HSE06 gives a La_Sr center in SrZnPF in P4/nmm (remark: further charges may be stable) a transition level above valence band (+1/0) of 1.70 eV and a transition level below conduction band (+1/0) of 0.02 eV.